Calculated properties

Formula; Symmetry; Case; Functional; Remark; Result
Ba₃YPtRuO₉; C2/m, #12; -; DFT-r2SCAN; -; "ruthenium electric field gradient (Vzz) -0.56 ×10²¹ V/m²; EFG asymmetry parameter η at the Ru site 0.48; modulus of the ruthenium nuclear quadrupole coupling e²Qq/h 6.20 MHz; highest nuclear quadrupole resonance frequency of ruthenium 1.79 MHz"
Zr7Te; Fm-3m; -; DFT-r2SCAN; -; "modulus of rigidity 35.6 GPa; modulus of elasticity in tension 95.1 GPa; Poisson's ratio σ 0.33; ρ_calc 7.03 g/cc; bulk modulus −V(∂P/∂V) 95.9 GPa; universal elastic anisotropy index 1.9"
Po₂Se₃; C2/m, #12; -; r2SCAN+rVV10; -; shortest Po–Se bond length 2.88 Å
Ta3N5; Cmcm; F on N's site, site 8f at 0 0.05 0.12; DD-RSH-CAM; further charges may be stable; "(2+/1+) CTL above the VBM 2.34 eV; (2+/1+) CTL below the CBM 0.01 eV; (1+/0) CTL above the VBM 2.35 eV; (1+/0) CTL below the CBM 0.00 eV"
Cu₂CdGeSe₄; Pc, #7; -; DFT-r2SCAN; -; "linear pressure coefficient of Eg 45.1 meV/GPa; computed change in band gap per unit volumetric strain -2.82 eV; computed logarithmic volume derivative of the minimum direct bandgap -2.82 eV; bulk modulus −V(∂P/∂V) 62.4 GPa"
FeCo4In5; P4/mmm; -; DFT-PBEsol; -; "N(E) within ~0.2 eV of EF 0.835 states/eV per atom; spin polarization near EF -12.42 %; largest local spin magnetic moment μ_spin 2.231 Bohr magnetons"
Ba₂IrZnN; P4/mmm, #123; ε_[110] = -2%, uniaxial; DFT-HSE06; -; lowest zone-center optical phonon frequency (negative if imaginary) 22.38 cm^-1
largely disordered Tl₃Mo–amorphous HfO₂ interface, with 2 O/nm² at the interface; -; -; r2SCAN with HSE06 band edges; "a learned potential made the glass; doubtful"; p-SBH 3.751 eV
NbRh5Zn4; P4/mmm; -; DFT-r2SCAN; -; "free-carrier plasma energy without interband screening 4.38 eV; lowest of the three principal unscreened plasma energies 3.70 eV; energy of the lowest plasmon mode 12.88 eV; fraction of incident sunlight absorbed by an opaque specimen 41 %; visible light transmittance of a 10 nm film 23 %; energy width ΔE of the hyperbolic window 0.00 eV"
RbZn(HSeO₃)₂Cl; P2/c, #13; Oᵢ defect; r2SCAN with HSE06 band edges; -; "(2+/1+) CTL below the CBM 5.14 eV; (1+/0) CTL above the VBM 1.08 eV; (1+/0) CTL below the CBM 4.82 eV; (1-/2-) CTL above the VBM 3.38 eV; (1-/2-) CTL below the CBM 2.53 eV"
Ni3Te4Se2; C2/m; -; DFT-r2SCAN; -; "average QTAIM atomic volume of Ni 12.1 Å^3; average QTAIM atomic volume of Te 26.6 Å^3; average QTAIM atomic volume of Se 23.7 Å^3"
CaAgAs(0001) [P6̄2m] on CaCrO₄(100) [I4₁/amd]; -; -; r2SCAN+rVV10; -; "ideal work of separation (W_sep) 1.10 J/m2; shortest interatomic distance across the interface 2.24 Å; dipole potential step across the interface -2.52 eV"
ordered AlSb₀.₅As₀.₅; P4/mmm, #123; ε_[110] = +2.4%, uniaxial; r2SCAN+SOC; doubtful; energy relative to the unstrained structure 3.959 meV per atom
RbCmS₄; P4/nbm, #125; -; DFT-HSE06; -; computed band gap 2.11 eV
Ni13Al2; P-1; -; DFT-r2SCAN; -; "ρλ along the worst axis 10.9 ×10⁻¹⁶ Ω m²; spin polarisation of the current 74 %"
K2ZnSiSe4; Fddd; at 300 K; r2SCAN+rVV10; -; "κ-weighted median phonon group velocity for transport along the least conductive direction 0.97 km s⁻¹; median relaxation time τ of the heat carriers in the most thermally resistive direction 5.0 ps"
CdAlSbTe; R3m; Sb vacancy; DD-RSH-CAM; further charges may be stable; "(3+/1+) CTL above the VBM 0.44 eV; (3+/1+) CTL below the CBM 1.53 eV; (1+/1-) CTL above the VBM 0.88 eV; (1+/1-) CTL below the CBM 1.10 eV; (1-/2-) CTL above the VBM 1.25 eV; (1-/2-) CTL below the CBM 0.72 eV"
HfTa₄WAs₆; P3m1, #156; -; DFT-r2SCAN; -; net magnetic moment μ 0.00 μ_B/atom
Pd9PtAu2; P4/mmm; -; DFT-r2SCAN; -; "magnitude of ms(Pt) with SOC 0.42 Bohr magnetons; net μ_spin (SOC) 2.89 μB per formula unit"
La3YIn; Cmcm; -; DFT-r2SCAN; -; "absorption cross section per unit volume of a small sphere in water from 400 to 700 nm 17 μm²/μm³; absorption cross section per unit volume of a small sphere in water from 700 to 1350 nm 4.2 μm²/μm³"
ordered Mg₀.₂₅Hg₀.₂₅Cd₀.₅Se; I4̄2m, #121; -; r2SCAN+rVV10; -; "one-dimensional rms displacement of Mg atoms at 298 K 0.135 Å; one-dimensional rms displacement of Hg atoms at 298 K 0.178 Å; one-dimensional rms displacement of Cd atoms at 298 K 0.149 Å; one-dimensional rms displacement of Se atoms at 298 K 0.130 Å"
Ga₀.₃₁₂₅In₀.₆₈₇₅As–GaSb₀.₅As₀.₅ heterointerface grown on InAs₀.₂₅P₀.₇₅(001); -; -; HSE06+SOC; -; "VBO (Ga0.3125In0.6875As relative to GaSb0.5As0.5) -0.359 eV; computed band gap of Ga0.3125In0.6875As 0.459 eV"
CaZr(SO₄)₃; R3c, #161; -; DFT-r2SCAN; -; "elastic tensor component C11 99.5 GPa; elastic tensor component C12 50.7 GPa; elastic tensor component C13 72.7 GPa; elastic tensor component C33 82.0 GPa; elastic tensor component C44 44.6 GPa; elastic tensor component C14 -16.9 GPa"
Sc₃IrGa₅; P6̄2m, #189; -; DFT-r2SCAN; -; computed band gap 0.00 eV